Simulation summary

formula; space group; case; functional; result
Na6Si2O7; P1; spin-restricted; r²SCAN; "theoretical density 2.65 g/cm3; cohesive energy per atom 4.73 eV/atom"
OsTeSe; Pmn21; -; r2SCAN+rVV10; "theoretical density 10.61 g/cm3; decomposition energy ΔE_d (compound minus competing phases) 36 meV atom⁻¹; cohesive energy per atom 4.73 eV/atom"
Tl6SBr4; P4/mnc; -; r2SCAN+rVV10; "theoretical density 7.55 g/cm3; decomposition energy ΔE_d (compound minus competing phases) -12 meV atom⁻¹; cohesive energy per atom 2.92 eV/atom"
orthorhombic NbSrO3; -; -; r²SCAN; "theoretical density 5.80 g/cm3; decomposition energy ΔE_d (compound minus competing phases) -1 meV atom⁻¹; cohesive energy per atom 6.45 eV/atom; electronic density of states at the Fermi level N(E_F) 0.26 per eV per atom"